{"compound": "Sc2In2P3F3", "space_group": "C2, no. 5", "system": "+1.5% uniaxial strain along [010]", "method": "HSE", "longest distance from P to its first shell of neighbours [Å]": 2.714, "mean transverse strain [%]": -0.631}